Computed values

[DFT (PBEsol)] T′-phase CuLa2O4: volume of the unit cell = 196.5 Å³, number of formula units Z = 2, volume per atom = 14.03 Å³
[HSE06 hybrid DFT] C15 LaPt2 (Fd-3m): unit cell volume (24 atoms) = 475.5 Å³, volume per atom = 19.81 Å³
[AM05] SnIn2STe2 (P3m1, No. 156): volume of the unit cell (Z = 1) = 165.9 Å³, volume per atom = 27.65 Å³
[r2SCAN meta-GGA] NaGe3AsP2 (Pmc21): unit-cell volume (Z = 2) = 326.6 Å³
[BEEF-vdW] GaTi4Si (I422, No. 97): conventional cell volume (Z = 2) = 193.0 Å³
[MACE-MPA-0 (machine-learned potential)] Al2Zr4CO (P-31m, No. 162): unit-cell volume (Z = 3) = 404.3 Å³, volume per atom = 16.85 Å³
[DFT (PBEsol)] VNbC (P3m1, No. 156): cell volume = 36.69 Å³, number of atoms in the cell = 3
[PBE+D3(BJ)] GaAlP2 (R3m): volume of the unit cell (hexagonal axes) = 243.5 Å³, number of formula units Z = 3, volume per atom = 20.29 Å³
[SCAN] rutile SnO2 (P42/mnm): unit cell volume (Z = 2) = 72.36 Å³
[r2SCAN meta-GGA] TiAgCuFr2Se4 (C222, No. 21): conventional cell volume = 547.2 Å³, number of atoms in the cell = 18
[DFT (PBEsol)] Zn5CdS4Te2 (Cm, No. 8): unit cell volume (24 atoms) = 547.7 Å³
[r2SCAN meta-GGA] Cu3KTe2 (C2/m, No. 12): unit cell volume = 565.2 Å³, number of atoms in the cell = 24, volume per atom = 23.55 Å³